DFT results

At the HSE06+SOC level, Sn$_3$S$_4$ (R$\bar{3}$m) shows an intrinsic Seebeck coefficient along the a axis at 300 K of 10 uV/K, an intrinsic Seebeck coefficient along the a axis at 600 K of 7 uV/K, an intrinsic Seebeck coefficient along the a axis at 900 K of 6 uV/K, an intrinsic Seebeck coefficient along the c axis at 300 K of 10 uV/K, an intrinsic Seebeck coefficient along the c axis at 600 K of 11 uV/K and an intrinsic Seebeck coefficient along the c axis at 900 K of 12 uV/K. At the r2SCAN+SOC level, La2AuAs2O (C2/m) (remark: The undoped crystal's own electrons and holes change the coefficient by 10 μV/K or more up to 10¹⁹ per cm³ at 300 K, up to 10²⁰ at 600 K and up to 10²⁰ at 900 K, and the second set's often at heavier doping and lower temperature too. Those values, of which some even have their sign reversed, hang on the gap, and on giving electrons and holes the same relaxation time. r2SCAN usually makes a gap too narrow. HSE06 gives these bands a gap of 0.27 eV) shows a Seebeck coefficient at zero doping and T = 300 K of -70 uV/K, a Seebeck coefficient at zero doping and T = 600 K of -25 uV/K and a Seebeck coefficient at zero doping and T = 900 K of -1 uV/K. At the r2SCAN+SOC level, InGeS3 (C2/m) (remark: The undoped crystal's own electrons and holes change the coefficient by 10 μV/K or more up to 10¹⁹ per cm³ at 900 K, and the second set's often at heavier doping and lower temperature too. Those values hang on the gap, and on giving electrons and holes the same relaxation time. r2SCAN usually makes a gap too narrow. HSE06 gives these bands a gap of 1.41 eV) shows an undoped thermopower at 600 K with ∇T along the direction of best electrical conduction of -609 uV/K, an undoped thermopower at 900 K with ∇T along the direction of best electrical conduction of -458 uV/K, an undoped Seebeck coefficient along the second-best conducting direction at 600 K of -235 uV/K, an undoped Seebeck coefficient along the second-best conducting direction at 900 K of -147 uV/K, a thermopower S at 600 K (undoped, direction of third-highest electrical conductivity) of -376 uV/K and a thermopower S at 900 K (undoped, direction of third-highest electrical conductivity) of -192 uV/K. At the r2SCAN+SOC level, FeSi4P4 (P1) (remark: The undoped crystal's own electrons and holes change the coefficient by 10 μV/K or more up to 10¹⁸ per cm³ at 900 K, and the second set's often at heavier doping and lower temperature too. Those values hang on the gap, and on giving electrons and holes the same relaxation time. r2SCAN usually makes a gap too narrow. HSE06 gives these bands a gap of 1.76 eV) shows an undoped thermopower at 600 K with ∇T along the direction of best electrical conduction of -883 uV/K, an undoped thermopower at 900 K with ∇T along the direction of best electrical conduction of -604 uV/K, an undoped Seebeck coefficient along the second-best conducting direction at 600 K of -728 uV/K, an undoped Seebeck coefficient along the second-best conducting direction at 900 K of -483 uV/K and a thermopower S at 900 K (undoped, direction of third-highest electrical conductivity) of -60 uV/K.